Computed values

r2SCAN meta-GGA predicts that CmB3C3 in Pm-3n has a unit cell volume (14 atoms) of 114.5 Å³.

r2SCAN meta-GGA gives CaHPO4 in Cmc2_1, #36 a unit cell volume (Z = 4) of 325.6 Å³ and a volume per atom of 11.63 Å³.

DFT (PBEsol) predicts that 4H-Au has a unit cell volume of 69.17 Å³ and a number of atoms in the cell of 4.

r2SCAN meta-GGA gives CaInN in P4/nmm, #129 a volume of the conventional unit cell (6 atoms) of 110.1 Å³.

PET-OMat-S (machine-learned potential) gives Mg3Cd3Zn2S8 in C2/m, #12 a unit cell volume of 599.6 Å³, a number of formula units Z of 2 and a volume per atom of 18.74 Å³.

r²SCAN+rVV10 predicts that Tl2BaHfTe4 in I-42m has a cell volume V (16 atoms) of 580.2 Å³ and a volume per atom of 36.26 Å³.

DFT (PBEsol) predicts that B1 ScSe has a cell volume of 157.1 Å³, a number of formula units Z of 4 and a volume per atom of 19.64 Å³.

r2SCAN meta-GGA predicts that Ba3TiO4(O2) in I4/mcm has a unit cell volume (Z = 4) of 673.6 Å³ and a volume per atom of 16.84 Å³.

HSEsol predicts that SrCuPb in P6_3/mmc, #194 (remark: doubtful: it relaxed to a cell whose proportions differ from the given one's by over 8%) has a volume of the unit cell of 163.7 Å³ and a number of atoms in the cell of 6.

r2SCAN meta-GGA gives Sr4CoN3 in P2/m, #10 a conventional cell volume (24 atoms) of 559.4 Å³ and a volume per atom of 23.31 Å³.

PET-OMAD-S (machine-learned potential) gives Cd2Zn2Se3Te in Pm, #6 a unit cell volume of 212.7 Å³ and a number of formula units Z of 1.

rVV10 predicts that Zr3TaSe8 in C2/m has a unit cell volume of 602.6 Å³, a number of formula units Z of 2 and a volume per atom of 25.11 Å³.